{"compound": "Ca6Ga5", "space_group": "Immm, #71", "method": "r2SCAN meta-GGA", "convex hull distance ΔE_hull [meV per atom]": 78, "energy of cohesion [eV atom⁻¹]": 2.86, "density of states at the Fermi level [per eV per atom]": 0.60, "bare linear specific-heat coefficient γb [mJ/(mol K²)]": 15.5, "mass density [g cm⁻³]": 3.37}
{"compound": "ordered Mg0.5Hg0.5Se", "space_group": "R3m, #160", "method": "r2SCAN+rVV10", "phonon entropy at 50 K [J/(mol K)]": 18.6, "phonon entropy at 100 K [J/(mol K)]": 37.4, "phonon entropy at 200 K [J/(mol K)]": 65.0, "phonon entropy at 298 K [J/(mol K)]": 83.4, "phonon entropy at 600 K [J/(mol K)]": 117.2, "phonon entropy at 1000 K [J/(mol K)]": 142.6}
{"compound": "Pd3Mg", "space_group": "R-3m, #166", "method": "PBEsol+DMFT", "electronic specific heat coefficient [mJ/(mol K²)]": 6.340}
{"compound": "NiAl alloyed with Ag at 4 of 10 Ni positions and Ga at 1 of 10 Al positions", "method": "r2SCAN meta-GGA", "remark": "it fails the test of stability", "relative volume of formation [%]": -8.64, "enthalpy of formation [eV/atom]": -0.365, "energy with respect to the most stable combination of other phases [eV/atom]": 0.11}
{"compound": "amorphous Ta50Al50", "method": "r2SCAN meta-GGA", "remark": "a learned potential made the glass; some cells are partly ordered", "density of states at the Fermi level [per eV per atom]": 0.49, "unrenormalized Sommerfeld coefficient γ [×10⁻⁴ k_B/K per atom]": 1.4}
{"compound": "ZrWVN2", "space_group": "Cc, #9", "method": "PBEsol+DMFT", "electronic specific heat coefficient [mJ/(mol K²)]": 7.790}
{"compound": "Ti2AuAl", "space_group": "P4/mmm, #123", "method": "r2SCAN meta-GGA", "convex hull distance ΔE_hull [meV per atom]": 71, "energy of cohesion [eV atom⁻¹]": 4.54, "density of states at the Fermi level [per eV per atom]": 0.55, "bare linear specific-heat coefficient γb [mJ/(mol K²)]": 5.20, "mass density [g cm⁻³]": 8.02, "ΔHf (incl. SOC) [eV atom⁻¹]": -0.466}
{"compound": "ZrTaNb2N4", "space_group": "P4mm, #99", "method": "PBEsol+DMFT", "remark": "doubtful: differences from other cells or methods may come from unequal k-meshes, smearings or other settings", "electronic specific heat coefficient [mJ/(mol K²)]": 8.136}
{"compound": "BaSr2Pt7B2", "space_group": "R-3m, #166", "method": "r2SCAN meta-GGA", "convex hull distance ΔE_hull [meV per atom]": 46, "energy of cohesion [eV atom⁻¹]": 5.61, "density of states at the Fermi level [per eV per atom]": 0.21, "bare linear specific-heat coefficient γb [mJ/(mol K²)]": 6.0, "mass density [g cm⁻³]": 13.2, "ΔHf (incl. SOC) [eV atom⁻¹]": -0.757}
{"compound": "MnAu8Ga2", "space_group": "C2/m, #12", "method": "r2SCAN meta-GGA", "convex hull distance ΔE_hull [meV per atom]": 44, "energy of cohesion [eV atom⁻¹]": 3.43, "density of states at the Fermi level [per eV per atom]": 0.26, "bare linear specific-heat coefficient γb [mJ/(mol K²)]": 6.7, "mass density [g cm⁻³]": 15.57, "ΔHf (incl. SOC) [eV atom⁻¹]": -0.138}
{"compound": "Hf3ZrH8", "space_group": "I4/mmm", "method": "DFT (PBEsol)", "orientation-averaged linear thermal expansion coefficient αL(300 K) [ppm/°C]": 5.508, "Grüneisen constant γ at 300 K": 1.318, "isobaric heat capacity at 300 K [J/(mol K)]": 117.95, "298.15 K entropy [J/(mol K)]": 155.3}
{"compound": "cobalt monoboride (CoB)", "space_group": "Cmcm, #63", "method": "PBEsol+DMFT", "electronic specific heat coefficient [mJ/(mol K²)]": 1.974, "observed": "CoB (Pnma): Sommerfeld coefficient 0.66 mJ/(mol K²)"}
{"compound": "RbScS2", "space_group": "R-3m", "method": "r2SCAN meta-GGA", "phonon entropy at 50 K [J/(mol K)]": 12.8, "phonon entropy at 100 K [J/(mol K)]": 41.6, "phonon entropy at 200 K [J/(mol K)]": 92.0, "phonon entropy at 298 K [J/(mol K)]": 127.6, "phonon entropy at 600 K [J/(mol K)]": 194.8, "phonon entropy at 1000 K [J/(mol K)]": 245.2}
{"compound": "Y3Rh2In4", "space_group": "P-6, #174", "method": "r2SCAN meta-GGA", "convex hull distance ΔE_hull [meV per atom]": 0.0, "energy of cohesion [eV atom⁻¹]": 4.44, "density of states at the Fermi level [per eV per atom]": 0.55, "bare linear specific-heat coefficient γb [mJ/(mol K²)]": 11.61, "mass density [g cm⁻³]": 7.67}
{"compound": "Sc5Sb4Te", "space_group": "I4/m, #87", "method": "r2SCAN+rVV10", "phonon entropy at 50 K [J/(mol K)]": 39, "phonon entropy at 100 K [J/(mol K)]": 125, "phonon entropy at 200 K [J/(mol K)]": 264, "phonon entropy at 298 K [J/(mol K)]": 356, "phonon entropy at 600 K [J/(mol K)]": 526, "phonon entropy at 1000 K [J/(mol K)]": 652}
{"compound": "Zr2Ge", "space_group": "P-62m, #189", "method": "r2SCAN meta-GGA", "phonon entropy at 50 K [J/(mol K)]": 6.6, "phonon entropy at 100 K [J/(mol K)]": 29.1, "phonon entropy at 200 K [J/(mol K)]": 69.0, "phonon entropy at 298 K [J/(mol K)]": 96.3, "phonon entropy at 600 K [J/(mol K)]": 147.0, "phonon entropy at 1000 K [J/(mol K)]": 185.1}
{"compound": "DySCl", "space_group": "P21/c, #14", "method": "r2SCAN meta-GGA", "phonon entropy at 50 K [J/(mol K)]": 12.0, "phonon entropy at 100 K [J/(mol K)]": 35.4, "phonon entropy at 200 K [J/(mol K)]": 74.4, "phonon entropy at 298 K [J/(mol K)]": 101.4, "phonon entropy at 600 K [J/(mol K)]": 151.8, "phonon entropy at 1000 K [J/(mol K)]": 189.6}
{"compound": "Li2LuYFe2H12", "space_group": "I-42d, #122", "system": "element: Li", "method": "r2SCAN, harmonic, at constant volume", "isochoric heat capacity at 298 K from r2SCAN harmonic lattice dynamics [J/(mol K)]": 203}
{"compound": "Nb2VTe2Se4", "space_group": "P3m1, #156", "method": "r2SCAN+rVV10", "convex hull distance ΔE_hull [meV per atom]": 97, "energy of cohesion [eV atom⁻¹]": 4.60, "density of states at the Fermi level [per eV per atom]": 0.28, "bare linear specific-heat coefficient γb [mJ/(mol K²)]": 5.94, "mass density [g cm⁻³]": 6.12, "ΔHf (incl. SOC) [eV atom⁻¹]": -0.790}
{"compound": "TcNiSi2", "space_group": "Ibam, #72", "method": "PET-MAD, harmonic, at constant volume, on a structure that the potential relaxed and DFT didn't", "constant-volume heat capacity CV at 298 K (MLIP, harmonic approximation) [J/(mol K)]": 86.8}
{"compound": "Fe2Ga2S5", "space_group": "P63/mmc, #194", "method": "PBEsol+DMFT", "electronic specific heat coefficient [mJ/(mol K²)]": 30.105}
{"compound": "Dy3BeCrS7", "space_group": "P63, #173", "method": "r2SCAN meta-GGA", "constant-volume heat capacity at 50 K [J/(mol K)]": 62, "constant-volume heat capacity at 100 K [J/(mol K)]": 146, "constant-volume heat capacity at 200 K [J/(mol K)]": 234, "constant-volume heat capacity at 298 K [J/(mol K)]": 265, "constant-volume heat capacity at 600 K [J/(mol K)]": 290, "constant-volume heat capacity at 1000 K [J/(mol K)]": 296}
{"compound": "zinc (Zn)", "space_group": "C2/m, #12", "method": "r2SCAN meta-GGA", "convex hull distance ΔE_hull [meV per atom]": 11, "energy of cohesion [eV atom⁻¹]": 1.46, "density of states at the Fermi level [per eV per atom]": 0.19, "bare linear specific-heat coefficient γb [mJ/(mol K²)]": 0.45, "mass density [g cm⁻³]": 7.52, "observed": "Zn (hcp, P63/mmc): cohesive energy 1.35 eV per atom, Sommerfeld coefficient 0.66 mJ/(mol K²), density 7100 kg/m³ (293 K)"}
{"compound": "Ca3Pd2Zn2P4", "space_group": "P-3m1, #164", "method": "r2SCAN meta-GGA", "convex hull distance ΔE_hull [meV per atom]": 14, "energy of cohesion [eV atom⁻¹]": 3.80, "density of states at the Fermi level [per eV per atom]": 0.27, "bare linear specific-heat coefficient γb [mJ/(mol K²)]": 7.0, "mass density [g cm⁻³]": 4.54}
{"compound": "Ca2Ir5SnSi2", "space_group": "P4/mbm", "method": "r2SCAN meta-GGA", "convex hull distance ΔE_hull [meV per atom]": 85, "energy of cohesion [eV atom⁻¹]": 5.92, "density of states at the Fermi level [per eV per atom]": 0.24, "bare linear specific-heat coefficient γb [mJ/(mol K²)]": 5.5, "mass density [g cm⁻³]": 12.17, "ΔHf (incl. SOC) [eV atom⁻¹]": -0.654}
{"compound": "CaMgAg2", "space_group": "P4/mmm, #123", "method": "r2SCAN meta-GGA", "convex hull distance ΔE_hull [meV per atom]": 32, "energy of cohesion [eV atom⁻¹]": 2.61, "density of states at the Fermi level [per eV per atom]": 0.40, "bare linear specific-heat coefficient γb [mJ/(mol K²)]": 3.80, "mass density [g cm⁻³]": 5.40}
{"compound": "Pr2Tl", "space_group": "Pmmn, #59", "method": "r2SCAN meta-GGA", "convex hull distance ΔE_hull [meV per atom]": 0.0, "density of states at the Fermi level [per eV per atom]": 0.59, "bare linear specific-heat coefficient γb [mJ/(mol K²)]": 4.14, "mass density [g cm⁻³]": 8.44, "total magnetic moment μ_tot excluding 4f electrons [μB per formula unit]": 0.97, "ΔHf (incl. SOC) [eV atom⁻¹]": -0.427}
{"compound": "Mg2PdSi2", "space_group": "C2/m", "method": "r2SCAN meta-GGA", "convex hull distance ΔE_hull [meV per atom]": 21, "energy of cohesion [eV atom⁻¹]": 3.75, "density of states at the Fermi level [per eV per atom]": 0.25, "bare linear specific-heat coefficient γb [mJ/(mol K²)]": 2.90, "mass density [g cm⁻³]": 4.10}
{"compound": "Sc2FeCo3", "space_group": "R-3m", "method": "PBEsol+DMFT", "electronic specific heat coefficient [mJ/(mol K²)]": 55.380}
{"compound": "ScAsS", "space_group": "Pnma, #62", "method": "r2SCAN, harmonic", "ω_upper/ω_lower of the lowest phonon gap (r2SCAN, 1 if none)": 1, "r2SCAN zero-point vibrational energy [meV per atom]": 36.9, "r2SCAN vibrational entropy at 298 K [J/(mol K)]": 87.6}
{"compound": "LaFe2P2", "space_group": "I4/mmm, #139", "method": "r2SCAN meta-GGA", "phonon entropy at 50 K [J/(mol K)]": 12.0, "phonon entropy at 100 K [J/(mol K)]": 43.0, "phonon entropy at 200 K [J/(mol K)]": 100.5, "phonon entropy at 298 K [J/(mol K)]": 143.0, "phonon entropy at 600 K [J/(mol K)]": 225.5, "phonon entropy at 1000 K [J/(mol K)]": 288.0}
{"compound": "Sn2WMoSe8", "space_group": "P3m1, #156", "system": "same cell size and shape as Sn2WMoS8", "method": "PBEsol+DMFT", "electronic specific heat coefficient [mJ/(mol K²)]": 7.10}